Computed values

| Crystal | Space group | Case | Theory | Remark | Result |
|---|---|---|---|---|---|
| Sc₂CuSn₆ | Cmmm, orthorhombic | - | DFT (r2SCAN) | - | density of states at the Fermi level 0.32 per eV per atom |
| CdZn₄Se₄Te | R3m, rhombohedral | +1.6% biaxial strain in the (11-20) plane | DFT-PBEsol | - | lowest q = 0 optical phonon frequency ν_opt (minus sign if imaginary) 25.96 cm-1 |
| CoPt₂Te₆ | P-31m, trigonal | - | r2SCAN+rVV10 | - | NN Co–Te separation 2.56 Å; NN Pt–Te separation 2.69 Å |
| Ga₂BiSbO₈ | Cmmm, orthorhombic | (100) surface, 9.7 Å film | DFT (r2SCAN) | - | vacuum work function 7.3 eV |
| Pt₂ZrAl | Pnma, orthorhombic | - | DFT (r2SCAN) | - | NN Pt–Al separation 2.49 Å; NN Pt–Zr separation 2.84 Å |
| Y₃In₃TiTe₈ | R-3m, rhombohedral | - | r2SCAN+rVV10 | - | single-axis rms displacement u_rms (Y, 0 K) 0.043 Å; single-axis rms displacement u_rms (In, 0 K) 0.050 Å; single-axis rms displacement u_rms (Ti, 0 K) 0.051 Å; single-axis rms displacement u_rms (Te, 0 K) 0.041 Å |
| SrCaZr₈(PO₄)₁₂ | P-1, triclinic | - | DFT (r2SCAN) | - | energy above hull (E_hull) 1 meV per atom; cohesive energy Ec 6.26 eV per atom; ρ_calc 3.22 g cm⁻³ |
| SnC | P4₂/mnm, tetragonal | +0.5% uniaxial strain along [001] | r2SCAN+D3(BJ)-ATM | - | lowest q = 0 optical phonon frequency ν_opt (minus sign if imaginary) 47.79 cm-1 |
| KPu₂Cl₇ | Cmmm, orthorhombic | - | r2SCAN+rVV10 shifted to the HSE06 gap | - | refractive index for 589 nm light polarised parallel to the a-axis 1.71; nb(589 nm) 1.72; refractive index along the c axis at 589 nm 1.69 |
| Bi3InTe4 | Pm | - | r2SCAN+rVV10 | - | mean net atomic charge of Bi from Bader analysis 0.45 e; mean net atomic charge of In from Bader analysis 0.86 e; mean net atomic charge of Te from Bader analysis -0.55 e |
| PdNiP | P-62m, hexagonal | on the lattice of FeNiP | DFT-PBEsol | - | lowest q = 0 optical phonon frequency ν_opt (minus sign if imaginary) 148.2 cm-1 |
| Pt₄Si | P4/nmm, tetragonal | - | DFT (r2SCAN) | - | ρ(300 K) 12 μΩ-cm |
| Li₂AgF₅ | C2/c, monoclinic | - | DFT (r2SCAN) | - | ρ_calc 3.84 g cm⁻³; formation energy with respect to competing phases 52 meV per atom; cohesive energy Ec 3.44 eV per atom |
| MnPd₈Bi₂ | Immm, orthorhombic | - | DFT (r2SCAN) | - | E_form -0.3 eV per atom |
| CF₂OS | P2₁/c, monoclinic | -0.75% biaxial strain in the (010) plane | HSE06+D3 | - | longest C–neighbour distance in the first coordination sphere 1.188 Å |
| NaFeO₃ | R-3, rhombohedral | - | DFT-PBEsol | - | lowest q = 0 optical phonon frequency ν_opt (minus sign if imaginary) 183.0 cm-1 |
| CaMg14Zr | P4/mmm | neutral Mg vacancy (site 2 of 5), 32-atom cell, from the pure elements | DFT-PBEsol | - | formation energy 0.9 eV |
| ordered ZnTe₀.₅S₀.₅ | Cm, monoclinic | - | DFT (r2SCAN) | - | average atomic basin volume of zinc from Bader analysis 15.0 Å^3; average atomic basin volume of tellurium from Bader analysis 37.5 Å^3; average atomic basin volume of sulfur from Bader analysis 27.5 Å^3 |
| Zr₃CuAl₃Sn₂ | P-62m, hexagonal | - | PET-MAD-S 1.6 (machine-learned potential) | - | C44 62.86 GPa; Voigt-Reuss-Hill Poisson ratio ν_VRH 0.302; longitudinal sound speed in the polycrystalline material 5.181 km/s; polycrystalline transverse sound velocity 2.760 km/s; elastic Debye temperature θD 343.1 K |
| Pt₅Li₄ | I4/mmm, tetragonal | - | DFT (r2SCAN) | - | average volume per atom 14 Å³ per atom |
| Cs2K2OCl2 | I4/mmm | - | hybrid DFT (HSE06) | - | calculated E_gap 2.5 eV |
| Pd₈Cu | - | (110)-oriented slab, about 12 Å thick ({100} on the underlying cubic axes), with Pt for the outermost Pd | hybrid DFT (HSE06) | - | near-Fermi-level density of states (DOS, window half-width ≈ 0.2 eV) 0.904 states/eV per atom |
| Sb₂B₉N₉ | P321, trigonal | - | r2SCAN+rVV10 | - | E_form -1.2 eV per atom |
| Sr₆Co₂C₆P₅N | Pm, monoclinic | - | hybrid DFT (HSE06) | - | ρ_calc 3.362 g cm⁻³; avg. NN distance rNN 1.959 Å; a 9.115 Å; cell length b 5.802 Å; unit-cell parameter c 9.408 Å; conventional unit cell angle β 118.6 deg |
| CuCoAlO₄ | P4₁22, tetragonal | - | r2SCAN+U | - | average volume per atom 10 Å³ per atom |
| NbMn2Ga | Fm-3m | spins alternating (110) planes | DFT (r2SCAN) | - | magnetic moment 0.0 Bohr magnetons per atom |
| 3C-GaP | - | complex of sulfur on the phosphorus site and sulfur on the phosphorus site | hybrid DFT (HSE06) | the host may rearrange around S_P–S_P(0) | total magnetisation (charge state 0) 0 μB |
| ordered ScTe₀.₈Se₀.₂ | I4/mmm, tetragonal | - | r2SCAN+rVV10 | - | B0 63 GPa |
| Mo₂Mn | I4/mmm, tetragonal | - | OFR2 | not the ground state | magnetic moment 0.5 Bohr magnetons per atom |
| ZnFeCrO₄ spinel | Imma, orthorhombic | - | r2SCAN+U | - | magnetic moment 0.3 Bohr magnetons per atom |
| La8PtSe4S3 | R-3m | - | r2SCAN+rVV10 | - | lanthanum 5d occupation number per atom 2.1; lanthanum 4f occupation number per atom 0.2; mean energy of the filled lanthanum 4f states measured from the Fermi level -2.68 eV; platinum 5d occupation number per atom 8.8; mean energy of the filled platinum 5d states measured from the Fermi level -3.72 eV; selenium 4p occupation number per atom 4.5 |
| TlHfH₂Cl₈ | C2/m, monoclinic | - | r2SCAN+rVV10 | - | thallium 6s occupation number per atom 1.5; mean energy of the filled thallium 6s states measured from the Fermi level -4.40 eV; thallium 6p occupation number per atom 1.0; hafnium 5d occupation number per atom 2.4; hydrogen 1s occupation number per atom 0.5; mean energy of the filled hydrogen 1s states measured from the Fermi level -6.22 eV |